Computed values

r2SCAN gives Ag6In (R-3, #148) a permittivity at 633 nm (ε1) of -18 and a permittivity at 633 nm (ε2) of 4.8. r2SCAN+rVV10 with HSE06 band edges predicts that Fm-3m KCl(100) on Cmc21 BaZnF4(010) has a valence offset (film less substrate) of 1.51 eV and a conduction offset (film less substrate) of 0.936 eV. r2SCAN+rVV10 predicts that BaMnSnSe4 (Fdd2, #43) has a hole mass (along b) of 5.2 m_e, a hole mass (along c) of 6.9 m_e and a hole mass (along a) of 32 m_e. r2SCAN+rVV10 gives C16H16N4O3 (P-1, #2) a volume of 9 Å³/atom. r2SCAN predicts that CaZn2In2 (I4/mmm, #139) has a states at the Fermi level of 0.36 per eV per atom. HSE06 gives Cd-site Li (LiCd) in CdS (P63mc, #186) (2b position, fractional coordinates 1/3, 2/3, 0.25) a transition level above valence band (+1/-1) of 0.41 eV and a transition level below conduction band (+1/-1) of 1.78 eV. SevenNet-0 (machine-learned potential) predicts that Ta6CN2 (P-31m, #162) has a lowest optical phonon at the zone centre (negative if imaginary) of 89.08 cm⁻¹. r2SCAN+U predicts that Tl2PuCl6 (C2/m, #12) has an energy above hull of 6 meV/atom and a density of 5.16 g/cm³.